r2SCAN with independent particles and G0W0's gap predicts that Ba2TiSnO6 (Fm-3m) has an electronic permittivity by independent particles of 4.31, a Abbe number of 32.0, a spread of the onset of absorption between polarisations of 0.00 eV and an absorption coefficient at 230 nm of 35.29 per μm. r2SCAN+rVV10 with independent particles and r2SCAN+rVV10's gap gives Sb<sub>2</sub>Se<sub>5</sub>Sn<sub>2</sub> (P-3m1) an electronic permittivity by independent particles of 32.01 and a spread of the onset of absorption between polarisations of 0.05 eV. r2SCAN+rVV10 with independent particles and r2SCAN+rVV10's gap gives CsNi2Te3 (P-3m1) an electronic permittivity by independent particles of 17.56 and a spread of the onset of absorption between polarisations of 0.33 eV. r2SCAN with independent particles and HSE06's gap predicts that HfO<sub>4</sub>Zr (P2<sub>1</sub>/c) has an electronic permittivity by independent particles of 4.17, a Abbe number of 39.1, a spread of the onset of absorption between polarisations of 0.13 eV and an absorption coefficient at 589 nm of 0.00 per μm. r2SCAN+rVV10 with independent particles and HSE06's gap gives RbLiPb2Te3 (R3m) (gap: HSE06, wavelength: 589, thickness: 500) an electronic permittivity by independent particles of 10.21. r2SCAN+rVV10 with independent particles and r2SCAN+rVV10's gap gives CsSbZn (P6<sub>3</sub>/mmc) an electronic permittivity by independent particles of 9.73 and a spread of the onset of absorption between polarisations of 0.96 eV. r2SCAN with independent particles and r2SCAN's gap gives GeHKSi (P3m1) an electronic permittivity by independent particles of 8.44 and a spread of the onset of absorption between polarisations of 0.86 eV. r2SCAN with independent particles and r2SCAN's gap gives Sr2AuO3 (C2/m) an electronic permittivity by independent particles of 6.68 and a spread of the onset of absorption between polarisations of 1.08 eV.